First-principles data

PBEsol predicts that hexagonal lead(II) fluoride (P6_3mc) has a minimum principal piezoelectric strain coefficient for a field along the polar axis of 5.8 pC/N, a highest piezoelectric coupling k² for thickness-shear vibration of 37.7 %, a max. clamped-film piezoelectric constant e31,f of 1.23 C/m² and a (e31,f²/ε)_max of 5.3 GPa.